Simulation summary

Formula & Space group & Functional & Remark & RPA ferromagnetic stabilization energy [meV per magnetic atom] \\
\hline
Ni14O13F2 & P-3m1 & the RPA on the spins' coupling (on r²SCAN+U's orbitals) & - & -106 \\
MgCoAs2O7 & C2 & the RPA on the spins' coupling (on r²SCAN+U's orbitals) & too small to rank the orders & -1 \\